Ba₂Sb in No. 139 by r2SCAN+rVV10 -> shear modulus of elasticity 17 GPa, elastic modulus 41 GPa
NaAgI2 in Cmmm by HSE -> computed band gap Eg 2.31 eV
white tin (Sn), at 2 GPa by GGA-PBEsol -> lattice parameter along the a axis 5.757 Å, lattice parameter c 3.138 Å, ρ 7.580 g cm⁻³, mean nearest-neighbor separation 2.984 Å, shortest Sn–neighbor distance in the first coordination shell 2.984 Å, d_max from Sn to its first coordination shell 3.138 Å; vs measured: Sn (tetragonal, I41/amd) at ambient pressure: a = 5.83, c = 3.18 Å (298 K); Sn (white tin, I41/amd) at ambient pressure: density = 7.3 g/cm³ (293 K)
In4TaMoS4 in P-6m2 by rev-vdW-DF2 -> ρ 6.56 g cm⁻³, energy above the convex hull of competing phases 41 meV atom⁻¹, electronic DOS g(EF) 0.47 per eV per atom
NbMo5Pt2 in P-4m2 by PET-OMat-S (machine-learned potential) -> lowest zone-center optical phonon frequency (negative if imaginary) 77.81 cm-1
TlAuBr3 in C2/m by r2SCAN+rVV10 -> ρ 6.81 g cm⁻³, energy above the convex hull of competing phases 2 meV atom⁻¹, E_coh 2.63 eV atom⁻¹
α-GeTe, +2% biaxial strain in the (11-20) plane by CHGNet 0.3.0 (machine-learned potential) (remark: doubtful; without LO-TO splitting) -> ω_max(Γ) 66 cm-1; vs measured: unstrained GeTe (rhombohedral, R3m): highest zone-centre phonon = 140 cm⁻¹ (A1 mode, Raman)
AgS₂ in No. 205 by r2SCAN, for the best-conducting or the mean polarisation -> lowest plasmon energy ħω_p (highest-conductivity or averaged polarization) 1.98 eV
BiPdTe in No. 156 by r2SCAN+rVV10 -> transport spin polarisation Pt (negative for minority spin) 0.0 %, r.m.s. velocity on the Fermi surface 8.40 10⁵ m/s, min. plasma freq. over all directions 4.77 eV, electron mean free path–resistivity product λρ_0 13.4 10⁻¹⁶ Ω m², ρλ along the best axis 11.7 10⁻¹⁶ Ω m², resistivity scaling figure of merit ρ0 × λ (worst axis) 18.9 10⁻¹⁶ Ω m²
TaAu in Pm-3m by GGA-PBE (remark: doubtful: it includes the strain energy of another functional's geometry) -> mixing energy relative to Ta and Au in the Im3̄m structure 177.2 meV atom⁻¹
AlBO₃ in No. 44 by r²SCAN -> magnetic moment 0.00 μ_B/atom
Cd₂Mg₃Rh₂Sc₅ in No. 216 by r²SCAN -> ΔEf -0.48 eV atom⁻¹
FeNiZr₄ in No. 97 by r²SCAN -> largest local moment 1.69 Bohr magnetons, Js 0.00 T, Fermi-level spin polarization magnitude 0.0 %
Mg₃Mn₄O₈ in No. 166 by r2SCAN+U -> ρ 4.41 g cm⁻³, energy above the convex hull of competing phases 41 meV atom⁻¹
KSbZn in No. 187 by GGA-PBEsol -> lowest zone-center optical phonon frequency (negative if imaginary) 71.24 cm-1, orientation-averaged phonon thermal conductivity at 300 K 2.585 W/mK, basal-plane (⊥ c) lattice thermal conductivity at T = 300 K 3.463 W/mK, c-axis phonon thermal conductivity κph at T = 300 K 0.828 W/mK, average lattice thermal conductivity of the isotopically pure crystal at 300 K 2.619 W/mK
Al5Si5C6N4 in P3m1 by r²SCAN -> ρ 3.18 g cm⁻³, energy above the convex hull of competing phases 80 meV atom⁻¹, E_coh 6.05 eV atom⁻¹, electronic DOS g(EF) 0.16 per eV per atom